Calculated properties

monoclinic HfZrFe<sub>7</sub> (#8), 1 + 1 superlattice by PBEsol -> net magnetization 1.45 μB/atom
cubic Sr<sub>7</sub>Ca (#225) by r2SCAN -> net magnetization 0.20 μB/atom
rhombohedral Fe<sub>12</sub>Si<sub>5</sub> (#155) by PBEsol -> net magnetization 1.24 μB/atom
hexagonal V<sub>3</sub>MnGa<sub>2</sub>C<sub>2</sub> (#187) by optPBE-vdW -> net magnetization 0.33 μB/atom
Heusler Ni2VSn (Fm-3m) by BEEF-vdW (remark: in its own antiferromagnetic order) -> net magnetization 0.00 μB/atom
rhombohedral BiFeO<sub>3</sub> (#161), -3% biaxial strain in the (0001) plane, other dimensions held by PBEsol0 -> net magnetization 0.00 μB/atom [experiment: BiFeO3 (perovskite): saturation moment per atom = 0.01 μB (in a saturating field, 5 K, weak ferromagnetism of canted antiferromagnet, epitaxial film, SQUID magnetometry)]
tetragonal Ti<sub>4</sub>N<sub>5</sub> (#87) by r2SCAN -> net magnetization 0.00 μB/atom
CsHg2Br5 (P21/m) by r²SCAN+rVV10 -> net magnetization 0.00 μB/atom
orthorhombic VPd<sub>5</sub> (#65) by r2SCAN -> net magnetization 0.00 μB/atom
orthorhombic CeAm<sub>2</sub>P<sub>3</sub> (#71) by r²SCAN+rVV10 -> net magnetization 2.17 μB/atom
double perovskite La<sub>2</sub>NiTiO<sub>6</sub> by r²SCAN+U -> net magnetization 0.00 μB/atom
orthorhombic MoNi<sub>5</sub>Rh<sub>6</sub> (#65) by r2SCAN -> net magnetization 0.54 μB/atom
orthorhombic Li<sub>2</sub>HgSiSe<sub>4</sub> (#31) by r²SCAN+rVV10 -> net magnetization 0.00 μB/atom
orthorhombic CaSi<sub>2</sub>S<sub>5</sub> (#64) by r2SCAN -> net magnetization 0.00 μB/atom
monoclinic Na<sub>3</sub>U<sub>2</sub>TiS<sub>6</sub> (#12) by r2SCAN -> net magnetization 0.58 μB/atom
tetragonal MnAg<sub>3</sub> (#129) by r2SCAN -> net magnetization 0.97 μB/atom
Y3Co8Ni (R-3m) by r2SCAN -> net magnetization 0.93 μB/atom
orthorhombic Sr<sub>3</sub>As<sub>4</sub>Te<sub>4</sub> (#31) by r²SCAN+rVV10 -> net magnetization 0.00 μB/atom
orthorhombic Ag<sub>2</sub>RhSiSe<sub>5</sub> (#62) by r²SCAN+rVV10 -> net magnetization 0.00 μB/atom
2H-VSe<sub>2</sub> by r²SCAN+SOC -> net magnetization 0.33 μB/atom
tetragonal Ni<sub>2</sub>PdSe<sub>2</sub> (#139) by r2SCAN (remark: the magnetic order is undecided) -> net magnetization 0.00 μB/atom
orthorhombic CdInSbTe (#31) by HSE06+D3 -> net magnetization 0.00 μB/atom
tetragonal CrSbO<sub>4</sub> (#119) by r²SCAN+U -> net magnetization 0.00 μB/atom
tetragonal ScNbOSe<sub>3</sub> (#131) by r²SCAN+rVV10 -> net magnetization 0.00 μB/atom
orthorhombic Sc<sub>4</sub>Ga<sub>3</sub>Al (#25) by r2SCAN -> net magnetization 0.09 μB/atom
tetragonal ZrIrPt<sub>2</sub> (#123) by r2SCAN -> net magnetization 0.00 μB/atom
CaZnUO5 (C2/m) by r2SCAN -> net magnetization 0.00 μB/atom
L21 Ru<sub>2</sub>MnSi by r²SCAN0 (remark: in its own antiferromagnetic order) -> net magnetization 0.00 μB/atom
GdNiAl2 (Cmcm) by r2SCAN -> net magnetization 1.84 μB/atom
monoclinic Tl<sub>2</sub>MgGeSe<sub>4</sub> (#15) by r²SCAN+rVV10 -> net magnetization 0.00 μB/atom
hexagonal ZrV<sub>3</sub>S<sub>6</sub> (#182) by r2SCAN -> net magnetization 0.10 μB/atom
tetragonal ScCr<sub>2</sub>Si<sub>2</sub> (#139), on the lattice of SmCr2Si2 by r²SCAN+SOC (remark: doubtful) -> net magnetization 0.51 μB/atom